DFT results

Compound & Space group & Case & Functional & Result \\
\hline
Ag2CdSiSe3S & Cm & Al on the Si site & the study of a defect (r²SCAN+rVV10, against HSE06's band edges) & defect formation enthalpy at mid-gap E_F under the growth conditions most favourable to the defect 0.16 eV \\
La3Al5O12 & Ia-3d & interstitial Cd & the study of a defect (r²SCAN, against HSE06's band edges, with one trapped carrier's self-interaction removed) & defect formation enthalpy at mid-gap E_F under the growth conditions most favourable to the defect 3.36 eV; energy to form the interstitial from its elemental reservoir at a mid-gap Fermi level 3.36 eV \\
rock-salt MgS & Fm-3m & Te on S's site & the study of a defect (r²SCAN, against HSE06's band edges, with one trapped carrier's self-interaction removed) & defect formation enthalpy at mid-gap E_F under the growth conditions most favourable to the defect 1.06 eV \\